DFT results

At the r²SCAN level, SnCoU (P-62m) shows a bulk modulus K of 108 GPa.
According to HSE06+D3(BJ), CuC2N3 (Cmcm) has a calculated maximum gap around the Fermi energy of 3.761 eV and a calculated E_LUMO − E_HOMO of 3.761 eV.
At the r²SCAN level, InY2Ge2 (Cmmm) shows a ħω_p of 3.78 eV, an RMS Fermi velocity of 6.06 ×10⁵ m/s, a bulk resistivity × electron mean free path of 22.9 ×10⁻¹⁶ Ω m², a minimum plasma energy ħω_p of 3.42 eV, an ω_p,max of 4.23 eV and a resistivity–mean free path product along the best axis of 18.4 ×10⁻¹⁶ Ω m².
At the HSE level, GaCoLuO4 (Cm) (at p = 6 GPa) shows a net magnetization of 0.00 Bohr magnetons per atom.